Formula  Symmetry  Functional  Onset of direct absorption at 1 per μm [eV]  Computed onset above band gap [eV]  Onset of direct absorption at 10 per μm [eV]  Direct absorption at 589 nm [per μm]  Efficiency of an ideal solar cell 0.5 μm thick by direct absorption [%]
CoGaWO6  P42nm  r2SCAN+U shifted to the HSE06 gap  3.23  0.37  3.75  0.00  2.4
BaCu2V2O8  P-1  r2SCAN shifted to the HSE06 gap  3.68  0.04  3.69  0.00  0.6
BaInIO6  P312  r2SCAN shifted to the HSE06 gap  4.89  0.76  5.27  0.00  0.0
FrNiP3O9  R32  r2SCAN+U shifted to the HSE06 gap  6.23  0.02  7.28  0.00  0.0
BaSi(PO4)2  C2/m  r2SCAN shifted to the HSE06 gap  8.07  0.68  9.14  0.00  0.0
nitryl hexafluoroantimonate ((NO2)SbF6)  Cmmm  r2SCAN+rVV10 shifted to the HSE06 gap  6.29  0.20  6.38  0.00  0.0
Na2GaBSe4  I-4  r2SCAN shifted to the HSE06 gap  3.28  0.17  4.00  0.00  2.3
PbP2O6  P2_1/c  r2SCAN shifted to the HSE06 gap  6.25  0.35  6.53  0.00  0.0